DFT results

Experiment gives In2Te3 (F-43m) a formation enthalpy of -45.8 kcal/mol (298 K). We ran r2SCAN+D3(BJ) on diindium tritelluride (In$_{2}$Te$_{3}$) (#42) and found that its enthalpy of formation is -0.35 eV/atom.
When the (100) face of SrIrIn$_{6}$ (#51) (terminated by 2 In over In) is calculated with DFT-r2SCAN, the electron work function is 4.45 eV.
When Dy on Zr's site in Zr3O3N2 (Cmcm) (site 4c at 0 0.19 0.25) is calculated with r2SCAN with HSE06 band edges (remark: further charges may be stable), the number of unpaired electrons outside 4f shells in charge state 0 is 1 and the number of unpaired electrons outside 4f shells in charge state -1 is 0.00.
When ZnHCl (P21/c) is calculated with r2SCAN+rVV10 shifted to the HSE06 gap, the RI (589 nm, ⊥ bc plane) is 1.83, the refractive index along the c axis at 589 nm is 1.85 and the refractive index for 589 nm light polarised parallel to the b-axis is 1.86.
When BaAg$_{2}$Ge$_{2}$ (#139) is calculated with DFT-r2SCAN, the electronic density of states at the Fermi level N(E$_{F}$) is 0.35 per eV per atom.
In experiments on WCl6 (R-3), the formation enthalpy is -593.7 kJ/mol (298.15 K). We ran DFT-r2SCAN on tungsten hexachloride (WCl$_{6}$) (#148) and found that its enthalpy of formation is -1.05 eV/atom.
When cubic magnesium phosphide is calculated with DFT-r2SCAN, the max. polar LO freq. is 412 cm⁻¹.
When K3Li3As2 (R-3m) is calculated with r2SCAN+rVV10, the computed E$_{g}$ is 1.40 eV.